Calculated properties

With HSE06+D3(BJ), we obtain for a sheet of SbSeO (C2) (3 layers) a surface ionization energy of 5.51 eV.
Calculations on Bi1 C1 Ca1 F1 O4 (Pcca, orthorhombic) with r²SCAN yield an electron mass (along a) of 0.36 m_e and an electron mass (along c) of 0.36 m_e.
With r2SCAN+rVV10, we obtain for antimony-121 Mössbauer spectra of In2 Rb2 Sb3 (P2_1/c, monoclinic) a mean isomer shift against InSb of -0.07 mm/s.
With HSE, we obtain for Na2 O3 Se1 (P2_1/c, monoclinic) a calculated band gap of 5.71 eV.
With r2SCAN+rVV10, we obtain for K2 Sn1 Te6 U2 (C2/m, monoclinic) an energy above hull of 29 meV/atom, a cohesive energy of 3.92 eV/atom, a density of 5.63 g/cm³ and a formation energy with spin-orbit coupling of -0.976 eV/atom.
With r²SCAN, we obtain for Au2 Rh1 Sc8 (C2/m, monoclinic) a states at Fermi level with spin-orbit coupling of 0.39 per eV per atom.
Calculations on CaSn(H2PO2)6 (R-3) with r2SCAN+rVV10 (remark: without LO-TO splitting) yield a highest zone-center phonon frequency of 2491 cm⁻¹.
With HSE, we obtain for Ce1 Cs2 Se4 Sn1 (P2/m, monoclinic) a calculated band gap of 0.79 eV.